Computed values

crystal, symmetry, system, functional, surface ionization energy [eV]
AlIn₄P₄Sb(100) surface, Imm2, 8.4 Å film, HSE06, 4.99